DFT results

Task: estimate the DFT-r2SCAN result for GaEu3O [No. 140].
Answer: maximum magnetic moment on an individual atom 6.67 μB, saturation magnetization 0.00 T, abs(P(E_F)) 0.00 % and energy advantage of parallel spin alignment over the best alternative arrangement -16.8 meV per magnetic atom

Task: estimate the r2SCAN+U result for Ni7Rh2O10 [P-1].
Answer: maximum magnetic moment on an individual atom 1.67 μB, saturation magnetization 0.13 T and energy advantage of parallel spin alignment over the best alternative arrangement -70 meV per magnetic atom

Q: What does DFT-r2SCAN give for NiMnCrNbTi [No. 129]?
A: The maximum magnetic moment on an individual atom is 2.61 μB, the saturation magnetization is 0.00 T and the abs(P(E_F)) is 0.00 %.

Task: estimate the DFT-r2SCAN result for MoTi2 [No. 139] (remark: the magnetic order is undecided).
Answer: maximum magnetic moment on an individual atom 0.36 μB, saturation magnetization 0.21 T, abs(P(E_F)) 8 % and energy advantage of parallel spin alignment over the best alternative arrangement 3 meV per magnetic atom

Task: estimate the DFT-r2SCAN result for Mn2MgO4 [No. 141].
Answer: maximum magnetic moment on an individual atom 3.24 μB, saturation magnetization 0.00 T and energy advantage of parallel spin alignment over the best alternative arrangement -70 meV per magnetic atom
Experimentally, Mn2MgO4 (phase not stated) has a saturation moment per atom of 0.029 μB (4.2 K, approximate).

Q: What does DFT-r2SCAN give for Pt2Ni3Co [No. 12]?
A: The maximum magnetic moment on an individual atom is 2.09 μB, the saturation magnetization is 0.77 T, the abs(P(E_F)) is 55 % and the energy advantage of parallel spin alignment over the best alternative arrangement is 22.9 meV per magnetic atom.

Task: estimate the r2SCAN+U result for Ti3O4 [No. 1].
Answer: maximum magnetic moment on an individual atom 0.91 μB and saturation magnetization 0.00 T

Q: What does r2SCAN+rVV10 give for OsGd2 [No. 139]?
A: The maximum magnetic moment on an individual atom is 7.11 μB, the saturation magnetization is 0.00 T, the abs(P(E_F)) is 0.00 % and the energy advantage of parallel spin alignment over the best alternative arrangement is -17 meV per magnetic atom.

Q: What does DFT-r2SCAN give for Mn2Pt2Al [I4/mmm]?
A: The maximum magnetic moment on an individual atom is 4.01 μB, the saturation magnetization is 0.00 T, the abs(P(E_F)) is 0.00 % and the energy advantage of parallel spin alignment over the best alternative arrangement is -142 meV per magnetic atom.

Q: What does r2SCAN+U give for V4MgO8 [No. 44]?
A: The maximum magnetic moment on an individual atom is 1.39 μB, the saturation magnetization is 0.00 T and the energy advantage of parallel spin alignment over the best alternative arrangement is -9 meV per magnetic atom.

Q: What does DFT-r2SCAN give for Sn2FeGe [No. 64]?
A: The maximum magnetic moment on an individual atom is 2.38 μB, the saturation magnetization is 0.31 T, the abs(P(E_F)) is 2 % and the energy advantage of parallel spin alignment over the best alternative arrangement is 12 meV per magnetic atom.

Q: What does DFT-r2SCAN give for Sr2TiRuO6 [P4/mmm] (remark: the magnetic order is undecided)?
A: The maximum magnetic moment on an individual atom is 1.10 μB, the saturation magnetization is 0.00 T, the abs(P(E_F)) is 0.00 % and the energy advantage of parallel spin alignment over the best alternative arrangement is -1 meV per magnetic atom.

Q: What does r2SCAN+U give for FeF3 [P4332]?
A: The maximum magnetic moment on an individual atom is 4.08 μB, the saturation magnetization is 0.00 T and the energy advantage of parallel spin alignment over the best alternative arrangement is -104 meV per magnetic atom.
In experiments on FeF3 (R-3c), the saturation magnetisation is 0.004 T (300 K). In experiments on FeF3 (pyrochlore, Fd-3m), the ordered moment is 3.32 μB (for Fe, neutron diffraction).

Q: What does DFT-r2SCAN give for Pm5Ag3 [I4/mcm] (remark: 4f moments left out; the magnetic order is undecided)?
A: The maximum magnetic moment on an individual atom is 0.13 μB, the saturation magnetization is 0.07 T and the abs(P(E_F)) is 6 %.

Q: What does DFT-r2SCAN give for spinel MnLu2S4?
A: The maximum magnetic moment on an individual atom is 4.28 μB, the saturation magnetization is 0.00 T and the energy advantage of parallel spin alignment over the best alternative arrangement is -6 meV per magnetic atom.

Q: What does r2SCAN+rVV10 give for TiInMn2Te5 [No. 6]?
A: The maximum magnetic moment on an individual atom is 4.37 μB, the saturation magnetization is 0.00 T, the abs(P(E_F)) is 0.00 % and the energy advantage of parallel spin alignment over the best alternative arrangement is -19 meV per magnetic atom.